DFT results

With BLYP, we obtain for KLuW2O8 (C2/c) a highest zone-centre mode frequency (LO/TO splitting included) of 891 cm-1. Calculations on orthorhombic FeYO<sub>3</sub> with DFT (PBE) yield a highest zone-centre mode frequency (LO/TO splitting included) of 545 cm-1.